When Li₂MgSi (lithium magnesium silicide) [#225] is calculated with DFT-r2SCAN, the unit-cell volume (Z = 4) is 242.7 Å³ and the volume per atom is 15.17 Å³.

We ran r²SCAN+rVV10 on AgZnInSe₃ (silver zinc indium selenide) [#8] and found that its unit-cell volume is 309.6 Å³ and its number of atoms in the cell is 12.

When ThHf8Se18 [R-3m] is calculated with r²SCAN+rVV10, the cell volume V (hexagonal axes) is 2120 Å³ and the number of formula units Z is 3.

When TlCu₂BSe₄ [#40] is calculated with PET-OMat-S (machine-learned potential), the unit cell volume is 693.4 Å³, the number of atoms in the cell is 32 and the volume per atom is 21.67 Å³.

When YMo₄Cu₃O₁₂ (yttrium molybdenum copper oxide) [#204] is calculated with DFT-HSE06, the unit cell volume (Z = 2) is 428.2 Å³ and the volume per atom is 10.70 Å³.

When Sn₂Ge₂Si₉C [#8] is calculated with PET-OMat-S (machine-learned potential), the cell volume V (28 atoms) is 579.3 Å³.

We ran DFT-r2SCAN on intermetallic V₂W₉Sn [#139] and found that its unit-cell volume (Z = 4) is 777.6 Å³ and its volume per atom is 16.20 Å³.

When CaTiNiAs₂ (calcium titanium nickel arsenide) [#119] is calculated with r²SCAN-L, the cell volume (Z = 2) is 190.7 Å³.

We ran DFT-r2SCAN on β-ZrSb₂ and found that its volume of the conventional unit cell (12 atoms) is 291.4 Å³.

When α-GaCuO₂ is calculated with r²SCAN+rVV10, the cell volume (hexagonal axes, 12 atoms) is 129.5 Å³.

When AlB₇N₆P₂ [#6] is calculated with PBE+D3(BJ), the unit-cell volume (Z = 1) is 187.8 Å³.

We ran r²SCAN+rVV10 on K2TeI4 [P4/mmm] and found that its volume of the unit cell (Z = 1) is 304.4 Å³.

We ran EAM (force field) on intermetallic Co₂Ni [#141] and found that its unit-cell volume is 265.7 Å³, its number of formula units Z is 8 and its volume per atom is 11.07 Å³.

We ran r²SCAN+rVV10 on PbSeCl [#12] and found that its volume of the conventional unit cell (Z = 4) is 354.0 Å³.

When NbS₂I₂ [#12] is calculated with r²SCAN+D4, the unit cell volume (20 atoms) is 590.6 Å³ and the volume per atom is 29.53 Å³.

We ran AM05 on Ba3TiSn2O9 [P-3m1] and found that its unit cell volume is 203.3 Å³, its number of formula units Z is 1 and its volume per atom is 13.55 Å³.

We ran vdW-DF-C09 on Rb₂PdTe₂ (rubidium palladium telluride) [#71] and found that its unit cell volume is 339.6 Å³ and its number of atoms in the cell is 10.

When intermetallic NbWCo₁₀ [#149] is calculated with DFT-r2SCAN, the volume of the unit cell is 139.0 Å³, the number of formula units Z is 1 and the volume per atom is 11.59 Å³.

We ran DFT-PBEsol on TaNiSi (tantalum nickel silicide) [#187] and found that its unit cell volume (Z = 1) is 39.97 Å³.

We ran MACE-MPA-0 (machine-learned potential) on SnGe4Pb [P21] and found that its conventional cell volume is 335.2 Å³ and its number of formula units Z is 2.

When Sc4Sb2PSe [P4/mmm] is calculated with DFT-HSE06, the unit cell volume (Z = 1) is 179.2 Å³ and the volume per atom is 22.41 Å³.

We ran DFT-HSE06 on ZrSn4O10 [P-1] and found that its conventional cell volume (30 atoms) is 365.4 Å³.

When ZnSe [P6422] is calculated with DFT-PBEsol, the conventional cell volume is 120.9 Å³ and the number of formula units Z is 3.

We ran PET-OMAD-S (machine-learned potential) on Mo₂Ga₂C (molybdenum gallium carbide) [#194] and found that its cell volume is 141.6 Å³ and its number of atoms in the cell is 10.